First-principles data

PBE run on Zn4S3Se (P3m1) finished: unit cell volume (8 atoms) = 169.4 Å³, volume per atom = 21.17 Å³
r²SCAN+D4 run on (C6H2O2Cl2)(Cl2) (P-1) finished: unit cell volume (14 atoms) = 212.1 Å³
PET-OMAD-S (machine-learned potential) run on Sn2Cu5ZnCa4 (Amm2) finished: unit cell volume = 452.3 Å³, number of formula units Z = 2
PBEsol run on GaAl2As3 (P3m1) finished: unit cell volume = 137.9 Å³, number of formula units Z = 1, volume per atom = 22.99 Å³
rev-vdW-DF2 run on Ge2PbCl7F (Cm) finished: unit cell volume = 628.8 Å³, number of atoms in the cell = 22, volume per atom = 28.58 Å³
r2SCAN run on In3Zr2Sc3 (P6_3/mcm) finished: unit cell volume (Z = 2) = 380.5 Å³, volume per atom = 23.78 Å³
r2SCAN run on Au2ScRuO6 (Cmmm) finished: unit cell volume = 308.0 Å³, number of formula units Z = 2, volume per atom = 15.40 Å³
PBEsol run on SnBa3Te4 (Pmm2) finished: unit cell volume = 319.6 Å³, number of atoms in the cell = 8
SCAN run on NbP (P-6m2) finished: unit cell volume = 32.14 Å³, number of formula units Z = 1
PBE run on ZrAl2CaO6 (R32) finished: unit cell volume (hexagonal axes, Z = 3) = 304.4 Å³
r²SCAN+SOC run on Al2GaIn3N6 (P3m1) finished: unit cell volume = 157.2 Å³, number of formula units Z = 1
PBE+D3(BJ) run on SbNbP2Br2 (P-6m2) finished: unit cell volume = 127.5 Å³, number of formula units Z = 1